DFT results

* InCrF5 in P-1: r2SCAN+U+rVV10 (remark: the magnetic order is undecided) total magnetic moment per formula unit 0.00 μB
* ScTaC2 in I41/amd: r2SCAN magnetic moment per formula unit 0.00 μB
* Mo2RhCo5 in Amm2: r2SCAN (remark: other calculations of this phase find no net moment) magnetic moment 3.91 μB per formula unit
* Sc4IrAl3 in Pmmm: r2SCAN total magnetic moment 0.00 μB/formula unit
* Li2ReCl6 in P-31m: r2SCAN+rVV10 (remark: not the ground state) total spin moment per formula unit 3.00 μB
* Mn3Al4 in I4/mmm: TASK net magnetic moment 9.67 μB/formula unit
* Ag2CuAsSe4 in I-4: r2SCAN total magnetic moment 0.00 μB/formula unit
* CuFeRu2O6 in C2/m: r2SCAN+U (remark: the magnetic order is undecided) magnetic moment 1.56 μB/formula unit
* RaSrCaFeS6 in F-43m: r2SCAN (remark: another spin order may be lower) magnetic moment per formula unit 3.58 μB
* infinite-layer SrFeO2 in P4/mmm: r2SCAN+rVV10 net moment 0.00 μB per formula unit
* IrCo2Ga3 in P4/mmm: PBEsol (remark: other calculations of this phase find no net moment) magnetic moment 0.56 μB per formula unit
* BaZnSb2O5 in P-1: r2SCAN total spin moment 0.00 μB per formula unit
* RbCdP in P4/nmm: HSEsol net moment per formula unit 0.00 μB
* Mo3Ge2 in C2/m: r2SCAN total spin moment 0.00 μB/formula unit
* Mo2Co21B6 in Fm-3m: r2SCAN net moment 24.95 μB per formula unit
* HfCoRuIn in F-43m: r2SCAN total spin moment 0.00 μB/formula unit